Computed values

crystal; space group; theory; result
RbAu; Pm-3m; r²SCAN; "volume of the unit cell (2 atoms) 68.76 Å³; volume per atom 34.38 Å³"
tetragonal ZnMg2N2; I4/mmm, No. 139; PET-OMat-S (machine-learned potential); volume of the unit cell (Z = 2) 122.1 Å³
tetragonal Ga2Pt4Ca; P4_2/mnm, No. 136; r²SCAN; "volume of the unit cell 240.8 Å³; number of atoms in the cell 14; volume per atom 17.20 Å³"
monoclinic HgAg2GeS2Te2; C2, No. 5; r²SCAN; "volume of the unit cell 433.2 Å³; number of formula units Z 2; volume per atom 27.08 Å³"
orthorhombic Ru5Zn2Se10S2; Pmn2_1, No. 31; r²SCAN; volume of the unit cell (Z = 4) 1411 Å³
orthorhombic Co2Ag2Ge2O7; Ama2, No. 40; PBE+U; "volume of the unit cell (52 atoms) 736.8 Å³; volume per atom 14.17 Å³"
hexagonal AlSc3; P6_3/mmc, No. 194; SevenNet-0 (machine-learned potential); "volume of the unit cell 175.1 Å³; number of formula units Z 2"
monoclinic Bi4Pb7Se13; C2/m, No. 12; HSE06; "volume of the unit cell (Z = 2) 1428 Å³; volume per atom 29.75 Å³"